Computed values

Formula & Space group & experiment & Method & Result \\
\hline
Pb2O3 & Cmcm & Pb2O3 (P21/c): density = 10.05 g/cm³ (298 K) & r2SCAN+rVV10 & shear modulus 37.2 GPa; Young's modulus 97.4 GPa; Poisson ratio 0.31; density 10.2 g/cm³; hydrostatic bulk modulus 81.9 GPa; universal anisotropy index 1.9 \\
Ba$_{2}$CaPt$_{7}$B$_{2}$ & R-3m & - & DFT-r2SCAN & shear modulus 54.1 GPa; Young's modulus 143 GPa; Poisson ratio 0.32; density 13.2 g/cm³; hydrostatic bulk modulus 130 GPa; universal anisotropy index 0.42 \\
MgGaAl$_{4}$ & Cmmm & - & DFT-r2SCAN & shear modulus 33.1 GPa; Young's modulus 86.4 GPa; Poisson ratio 0.31; density 3.31 g/cm³; hydrostatic bulk modulus 73.3 GPa; universal anisotropy index 0.28 \\
Ti2Fe2Co2GaAl & P-4m2 & - & DFT-r2SCAN & shear modulus 144 GPa; Young's modulus 351 GPa; Poisson ratio 0.22; density 7.34 g/cm³; hydrostatic bulk modulus 210 GPa; universal anisotropy index 0.01 \\
SrY$_{3}$S$_{4}$ & Cmmm & - & DFT-r2SCAN & shear modulus 52.3 GPa; Young's modulus 130 GPa; Poisson ratio 0.25; density 4.48 g/cm³; hydrostatic bulk modulus 86.0 GPa; universal anisotropy index 1.3 \\
Sc$_{2}$PtGa & P4/mmm & - & DFT-r2SCAN & shear modulus 48.9 GPa; Young's modulus 128 GPa; Poisson ratio 0.31; density 8.10 g/cm³; hydrostatic bulk modulus 110 GPa; universal anisotropy index 0.79 \\
ScHf5N4 & C2/m & - & DFT-r2SCAN & shear modulus 119 GPa; Young's modulus 298 GPa \\
Y$_{2}$NiZn$_{3}$ & Pmm2 & - & DFT-r2SCAN & shear modulus 28.0 GPa; Young's modulus 75.0 GPa; Poisson ratio 0.34; density 6.23 g/cm³; hydrostatic bulk modulus 74.6 GPa; universal anisotropy index 0.45 \\
LiSrB$_{3}$S$_{6}$ & Cc & - & r2SCAN+rVV10 & shear modulus 12 GPa; Young's modulus 31 GPa \\
Ba2CeTa2N6 & I4/mmm & - & DFT-r2SCAN & shear modulus 67.3 GPa; Young's modulus 173 GPa; Poisson ratio 0.28; density 8.17 g/cm³; hydrostatic bulk modulus 128 GPa; universal anisotropy index 1.1 \\
ZnInAlS4 & I-4 & - & r2SCAN+rVV10 & shear modulus 25 GPa; Young's modulus 64 GPa \\
Mg$_{8}$RhZn$_{2}$ & C2/m & - & DFT-r2SCAN & shear modulus 27.8 GPa; Young's modulus 70.5 GPa; Poisson ratio 0.27; density 3.38 g/cm³; hydrostatic bulk modulus 50.5 GPa; universal anisotropy index 0.83 \\
NaCu$_{3}$Al$_{9}$ & C2/m & - & DFT-r2SCAN & shear modulus 44 GPa; Young's modulus 114 GPa \\
YScMgRu & P4mm & - & DFT-r2SCAN & shear modulus 33.5 GPa; Young's modulus 86.0 GPa; Poisson ratio 0.28; density 4.86 g/cm³; hydrostatic bulk modulus 60.3 GPa; universal anisotropy index 1.5 \\
CoIr$_{2}$Ge$_{4}$ & C2/m & - & DFT-r2SCAN & shear modulus 52.5 GPa; Young's modulus 140 GPa; Poisson ratio 0.33; density 10.7 g/cm³; hydrostatic bulk modulus 135 GPa; universal anisotropy index 2.8 \\
MgZn$_{2}$BeTe$_{4}$ & I-4 & - & DFT-r2SCAN & shear modulus 24 GPa; Young's modulus 61 GPa \\